Computed values

Calculations on cubic La6SrTe8 (space group Fm-3m) with r²SCAN+rVV10 yield an unscreened intraband plasma energy of 3.48 eV, a lowest bulk plasmon energy of 13.04 eV, a fraction of incident sunlight absorbed by an opaque specimen of 68 %, a luminous transmittance of a 10 nm thick film of 80 % and an average interband contribution to Im(ε) in the 800–2500 nm range of 2.3.

With r2SCAN, we obtain for Sr2Pd6InGe (space group C2/m) an unscreened intraband plasma energy of 3.41 eV, a minimum Drude plasma frequency over polarization directions of 2.97 eV, a lowest bulk plasmon energy of 9.27 eV, a fraction of incident sunlight absorbed by an opaque specimen of 45 %, a luminous transmittance of a 10 nm thick film of 26 % and a hyperbolic bandwidth of 0.00 eV.